Simulation summary

manganese(II) hexafluorotitanate (MnTiF₆) in #148 / PET-OMat-S (machine-learned potential) / frequency of the lowest Γ-point optical mode (negative values denote imaginary frequencies): 40.50 cm⁻¹
Ni₆TaZr in #187 / r²SCAN / interband contribution to ε_2 at 0.5 eV: 18 / interband contribution to ε_2 at 0.75 eV: 25 / interband contribution to ε_2 at 1 eV: 21 / interband contribution to ε_2 at 1.25 eV: 35 / interband contribution to ε_2 at 1.5 eV: 42 / interband contribution to ε_2 at 2 eV: 33
Bi₂GaNiO₆ in #146 / r²SCAN+U / E_above_hull: 91 meV/atom / density: 8.73 g/cm^3 / E_form (SOC): -1.329 eV per atom
Ni₄P₄Zr₅ in #87 / r²SCAN / computed energy gap: 0.00 eV
hexagonal titanium diboride (0001) on an orthorhombic barium disilicate (100) substrate / r²SCAN+rVV10 / shortest interfacial contact distance: 3.13 angstrom / interface dipole Δ: 1.23 eV
fluoro-tremolite Ca₂F₂Mg₅O₂₂Si₈ / r²SCAN / bulk-to-shear modulus ratio: 1.45 / compressional wave velocity: 7.48 km s⁻¹ / transverse elastic wave velocity v_t: 4.48 km s⁻¹ / average sound velocity: 4.96 km s⁻¹ / Debye temperature θ_D: 653 K / amorphous limit of the lattice thermal conductivity: 1.8 W m-1 K-1
YCuS2 in P-421m / MS1 / heat of formation: -1.42 eV per atom
Se₂SrTl₂ in #166 / r²SCAN+rVV10 / thallium electric field gradient (V_zz): -6.09 ×10²¹ V/m² / thallium electric field gradient (EFG) asymmetry parameter: 0.00 / strontium electric field gradient (V_zz): 0.36 ×10²¹ V/m² / strontium electric field gradient (EFG) asymmetry parameter: 0.00 / absolute value of eQV_zz/h at the strontium nucleus: 2.68 MHz / max. NQR freq. (Sr): 0.447 MHz
AsCdFMgO₄ in #15 / r²SCAN / average Bader volume of Mg: 4.5 Å³ / average Bader volume of Cd: 14.6 Å³ / average Bader volume of As: 7.5 Å³ / average Bader volume of O: 14.1 Å³ / average Bader volume of F: 12.6 Å³
AmBaFe₂O₅ in #123 / r²SCAN+U / Ba 5d partial density of states at the Fermi level per eV per Ba atom: 0.001 / Fe 3d partial density of states at the Fermi level per eV per Fe atom: 0.20 / Am 6d partial density of states at the Fermi level per eV per Am atom: 0.019 / Am 5f partial density of states at the Fermi level per eV per Am atom: 0.033 / O 2p partial density of states at the Fermi level per eV per O atom: 0.014
PtAgIn4 in P4/mmm / r²SCAN / C11: 115 GPa / C12: 56.0 GPa / C13: 62.8 GPa / C33: 101 GPa / C44: 30.0 GPa / C66: 23.8 GPa
CdGe₂Y₂ in #127 / r²SCAN / germanium 4p occupation number per atom: 3.2 / DOS-weighted average of E − E_F over occupied Ge 4p states: -2.88 eV